Task: estimate the r2SCAN+rVV10 result for BTe [P6₃/mmc].
Answer: conventional cell volume (Z = 4) 166.3 Å³ and volume per atom 20.79 Å³

Task: estimate the GGA-PBEsol result for YGaAlN₃ [Imm2].
Answer: unit cell volume (12 atoms) 130.3 Å³

Q: What does MACE-MPA-0+D3(BJ) (machine-learned potential) give for InRhBr₆ [C2]?
A: The cell volume is 458.1 Å³ and the number of atoms in the cell is 16.

Q: What does DFT-LDA give for silver hexafluorotantalate (AgTaF₆) [R3̄m]?
A: The conventional cell volume (hexagonal axes) is 300.6 Å³ and the number of atoms in the cell is 24.

Task: estimate the r2SCAN-L result for neodymium sesquitelluride (Nd₂Te₃) [Pnma].
Answer: unit-cell volume 660.6 Å³ and number of atoms in the cell 20

Q: What does PET-OMAD-S (machine-learned potential) give for ZrGe₃Si₂N₈ [C2]?
A: The unit cell volume (Z = 2) is 313.8 Å³.

Task: estimate the HSE06+D3 result for cesium manganese tribromide (CsMnBr₃) [P6₃/mmc].
Answer: cell volume V 316.1 Å³ and number of atoms in the cell 10

Task: estimate the r²SCAN result for Dy₄Pd₃AgBi₄ [P4̄3m].
Answer: cell volume 302.3 Å³ and number of formula units Z 1